Simulation summary

With r²SCAN, we obtain for CaFeCuC in P4/nmm an E_above_hull of 204 meV per atom, a cohesive energy E_c of 4.51 eV/atom, a N(E_F) of 0.48 per eV per atom, an unrenormalised electronic heat capacity coefficient of 4.56 mJ/(mol K²) and a D_calc of 4.90 g/cm3.
Calculations on W2Ti3Si2C7 in R3m with PBEsol+DMFT yield a linear specific heat coefficient γ of 5.70 mJ/(mol K²).
Calculations on Ni3FeCa2As4 in P-4m2 with r²SCAN yield an E_above_hull of 11 meV per atom, a cohesive energy E_c of 4.11 eV/atom, a N(E_F) of 0.48 per eV per atom, an unrenormalised electronic heat capacity coefficient of 11.4 mJ/(mol K²) and a D_calc of 6.16 g/cm3.
Calculations on AlGa2NAs2 in Cm with GGA-PBEsol yield a lowest optical-branch frequency at the BZ center (negative for an imaginary mode) of 77.19 cm^-1, a direction-averaged CLTE at room temperature of 6.185 ppm/°C, a mean Gruneisen parameter ⟨γ⟩ (300 K) of 0.849, a Cp (300 K) of 130.02 J/(mol K) and a standard entropy at 298.15 K of 161.16 J/(mol K).
Calculations on hcp Re with PBEsol with spin–orbit coupling yield a superconducting energy gap of 0.25 meV, a relative spread of SC gap values of 38 %, a London length λ_L of 38 nm, a ξ of 330 nm, a phonon-enhanced Sommerfeld coefficient of 2.3 mJ/(K² mol of formula units) and a N_↑(E_F) + N_↓(E_F) of 0.65 per eV per atom. Measurements on Re (P63/mmc) find a Sommerfeld coefficient of 2.35 mJ/(mol K²) (hcp).
Calculations on TaPd6Au in P4/mmm with r²SCAN yield an E_above_hull of 0.0 meV per atom, a cohesive energy E_c of 4.86 eV/atom, a N(E_F) of 0.46 per eV per atom, an unrenormalised electronic heat capacity coefficient of 8.64 mJ/(mol K²), a D_calc of 13.7 g/cm3 and a spin-orbit-corrected formation energy per atom of -0.364 eV/atom.
Calculations on EuZr(AsO4)2 in C2/m with r²SCAN yield an E_above_hull of 75 meV per atom, a cohesive energy E_c of 5.37 eV/atom, a N(E_F) of 0.16 per eV per atom, an unrenormalised electronic heat capacity coefficient of 4.4 mJ/(mol K²) and a D_calc of 4.85 g/cm3.
Calculations on monoclinic MnBiO3 in C2/c with r2SCAN+U yield a S_vib at 50 K of 12.0 J/(mol K), a S_vib at 100 K of 35.0 J/(mol K), a S_vib at 200 K of 80.0 J/(mol K), a S_vib at 298 K of 117.5 J/(mol K), a S_vib at 600 K of 195.5 J/(mol K) and a S_vib at 1000 K of 257.0 J/(mol K).
With PBEsol+DMFT, we obtain for Ni4Pt in I4/m a linear specific heat coefficient γ of 72.25 mJ/(mol K²).
With r²SCAN, we obtain for Rh4IrIn5 in P4/mmm an E_above_hull of 16 meV per atom, a cohesive energy E_c of 4.53 eV/atom, a N(E_F) of 0.30 per eV per atom, an unrenormalised electronic heat capacity coefficient of 7.2 mJ/(mol K²), a D_calc of 11.85 g/cm3 and a spin-orbit-corrected formation energy per atom of -0.440 eV/atom.
With PET-MAD, anharmonic (SCPH), on a structure that the potential relaxed and DFT didn't, we obtain for Hg2CuAgAsI3 in Pmc21 (temperature: 600) a vibrational free energy at 600 K from SCPH with a machine-learned potential of -276.4 meV per atom, a lattice vibrational entropy at T = 600 K (SCPH, ML force field) of 556.0 J/(mol K) and an anharmonicity score at 600 K for classical nuclei from SCPH with an ML potential of 0.53.
Calculations on Ni2MoHfGe4 in P4mm with PBEsol+DMFT yield a linear specific heat coefficient γ of 16.272 mJ/(mol K²).
With r2SCAN+rVV10, we obtain for amorphous 46.1SiO2·18.4Al2O3·13.2B2O3·22.4MgO (remark: a learned potential made the glass) a vibrational contribution to the entropy at room temperature of 1.68 k_B per atom and an E_ZPE of 102 meV per atom.
Calculations on CrHfB4 in Cmmm with r²SCAN yield an E_above_hull of 22 meV per atom, a cohesive energy E_c of 6.46 eV/atom, a N(E_F) of 0.24 per eV per atom, an unrenormalised electronic heat capacity coefficient of 3.36 mJ/(mol K²), a D_calc of 8.53 g/cm3 and a spin-orbit-corrected formation energy per atom of -0.686 eV/atom.
Calculations on Sr2Au4Zn3Ga in P-4m2 with r²SCAN yield an E_above_hull of 4 meV per atom, a cohesive energy E_c of 3.03 eV/atom, a N(E_F) of 0.40 per eV per atom, an unrenormalised electronic heat capacity coefficient of 9.3 mJ/(mol K²), a D_calc of 9.58 g/cm3 and a spin-orbit-corrected formation energy per atom of -0.586 eV/atom.
With r²SCAN, we obtain for SnIn6Mg in P4/mmm a cohesive energy E_c of 2.42 eV/atom, a N(E_F) of 0.47 per eV per atom, an unrenormalised electronic heat capacity coefficient of 8.88 mJ/(mol K²), a D_calc of 6.78 g/cm3 and a spin-orbit-corrected formation energy per atom of 0.000 eV/atom.
With a learned potential, harmonic, at constant volume, without any electrons' part, on a structure that the potential relaxed and DFT didn't, we obtain for TaSc3N4 in P63/mmc a harmonic phonon heat capacity at 298 K calculated with a machine-learned potential of 143.2 J/(mol K).
Calculations on In4YCa in Pmmm with r²SCAN yield an E_above_hull of 78 meV per atom, a cohesive energy E_c of 3.15 eV/atom, a N(E_F) of 0.45 per eV per atom, an unrenormalised electronic heat capacity coefficient of 6.30 mJ/(mol K²) and a D_calc of 6.29 g/cm3.
With r²SCAN, we obtain for Sn2Cu2HfSc in P3m1 an E_above_hull of 14 meV per atom, a cohesive energy E_c of 4.55 eV/atom, a N(E_F) of 0.37 per eV per atom, an unrenormalised electronic heat capacity coefficient of 5.28 mJ/(mol K²), a D_calc of 8.70 g/cm3 and a spin-orbit-corrected formation energy per atom of -0.434 eV/atom.
With r2SCAN+rVV10, harmonic, we obtain for Sr5Ge2Te2 in Cmce a first phonon band gap edge ratio from r2SCAN (upper/lower, 1 when there is no gap) of 1, a vibrational zero-point energy at the r²SCAN level of 19.9 meV per atom and a vib. entropy (298 K, r2SCAN) of 387.9 J/(mol K).
With r²SCAN, we obtain for 12L-perovskite Ir3GdBa4O12 an E_above_hull of 0.0 meV per atom, a cohesive energy E_c of 5.60 eV/atom, a N(E_F) of 0.26 per eV per atom, an unrenormalised electronic heat capacity coefficient of 12.2 mJ/(mol K²), a D_calc of 8.28 g/cm3 and a spin-orbit-corrected formation energy per atom of -2.230 eV/atom.
Calculations on Al3Rh2Sr2 in C2/m with r²SCAN yield an E_above_hull of 74 meV per atom, a cohesive energy E_c of 4.27 eV/atom, a N(E_F) of 0.41 per eV per atom, an unrenormalised electronic heat capacity coefficient of 6.79 mJ/(mol K²) and a D_calc of 5.02 g/cm3.
With r²SCAN, we obtain for La3Ag4Zn4 in Immm an E_above_hull of 38 meV per atom, a cohesive energy E_c of 2.95 eV/atom, a N(E_F) of 0.79 per eV per atom, an unrenormalised electronic heat capacity coefficient of 20.5 mJ/(mol K²) and a D_calc of 7.41 g/cm3.
Calculations on Cd2MgO3 in P-3m1 with r²SCAN yield a S_vib at 50 K of 9.0 J/(mol K), a S_vib at 100 K of 35.4 J/(mol K), a S_vib at 200 K of 93.6 J/(mol K), a S_vib at 298 K of 140.4 J/(mol K), a S_vib at 600 K of 236.4 J/(mol K) and a S_vib at 1000 K of 310.8 J/(mol K).